| crystal | space group | functional | remark | result |
|---|---|---|---|---|
| Si5C2Ge3 | No. 160 | GGA-PBEsol | - | unit cell volume (hexagonal axes) 490.7 Å³; number of formula units Z 3; volume per atom 16.36 Å³ |
| SiSn | No. 95 | r²SCAN | - | unit cell volume 215.5 Å³; number of formula units Z 4 |
| AuGaSSe | No. 8 | r²SCAN+D3(BJ) | - | volume of the conventional unit cell (Z = 2) 178.5 Å³; volume per atom 22.31 Å³ |
| Mg2HgS2Se | No. 156 | DFT-LDA | - | cell volume 143.1 Å³; number of atoms in the cell 6; volume per atom 23.85 Å³ |
| Sr2ZrGeO6 | No. 25 | PBE+D3(BJ) | - | volume of the unit cell 128.1 Å³; number of formula units Z 1; volume per atom 12.81 Å³ |
| Ti5Ru3 | Im-3m | r²SCAN | - | unit cell volume 239.2 Å³; number of formula units Z 2 |
| MnH2P2O5 | No. 5 | r²SCAN+U | - | unit cell volume 315.2 Å³; number of formula units Z 2 |
| Ag3NbS4 | No. 215 | GGA-PBE | - | conventional cell volume (8 atoms) 222.3 Å³; volume per atom 27.78 Å³ |
| Na2C2 | P63/mmc | r²SCAN | - | unit cell volume (8 atoms) 130.8 Å³; volume per atom 16.35 Å³ |
| Ag3Zn3Al | No. 176 | r²SCAN | - | unit cell volume (14 atoms) 217.3 Å³ |
| Na2SbH | No. 63 | r²SCAN | - | unit-cell volume 416.6 Å³; number of formula units Z 4 |
| TaNb2Al9 | Immm | MACE-MPA-0 (machine-learned potential) | - | conventional cell volume 369.1 Å³; number of formula units Z 2 |
| TiAlPt10P2 | I4/mmm | GGA-PBEsol | - | unit cell volume 416.2 Å³; number of atoms in the cell 28 |
| CrB-type HfAl | No. 63 | r²SCAN | - | volume of the conventional unit cell 150.2 Å³; number of atoms in the cell 8 |
| GaBAsSb | No. 160 | optB88-vdW | - | unit cell volume (hexagonal axes) 254.7 Å³; number of formula units Z 3; volume per atom 21.22 Å³ |
| Cu3In | No. 139 | vdW-DF-C09 | doubtful: it relaxed to a cell whose proportions differ from the given one's by over 8% | unit cell volume 110.5 Å³; number of formula units Z 2 |